Calculated properties

* monoclinic In2AlAg3Te6 [C2]: SevenNet-0 (machine-learned potential) compression modulus 36 GPa
* orthorhombic AgLaSrSeS2(010) [Cmcm], terminated by Sr over 2 S, from the bulk band edges: HSE06 CBM depth below vacuum 1.5 eV